According to DFT-r2SCAN, NbNiCuAl in P6̄m2, No. 187 has a cell volume of 110.2 Å³, a number of formula units Z of 2 and a volume per atom of 13.78 Å³. According to DFT-HSE06, Nb4Co3 in P6/mmm has a cell volume (Z = 1) of 99.48 Å³. At the DFT-r2SCAN level, Y₂IrGe₆ in Amm2, No. 38 shows a cell volume of 360.9 Å³, a number of formula units Z of 2 and a volume per atom of 20.05 Å³. At the vdW-DF-cx level, HOF in P2₁2₁2₁, No. 19 (remark: doubtful: it relaxed to a cell whose proportions differ from the given one's by over 8%) shows a cell volume of 116.0 Å³ and a number of formula units Z of 4. At the DFT-r2SCAN level, Sr₃Nb₂O₈ in R3̄m, No. 166 shows a cell volume (hexagonal axes, Z = 3) of 611.5 Å³ and a volume per atom of 15.68 Å³. At the DFT-r2SCAN level, TaTiCo₄Al₄ in Cmmm, No. 65 shows a cell volume (Z = 2) of 268.2 Å³ and a volume per atom of 13.41 Å³. At the DFT-PBEsol level, Sc₂TiInN in P4/mmm, No. 123 shows a cell volume of 81.12 Å³ and a number of atoms in the cell of 5. According to rev-vdW-DF2, GeNBr in Pca21 has a cell volume of 256.7 Å³, a number of atoms in the cell of 12 and a volume per atom of 21.39 Å³.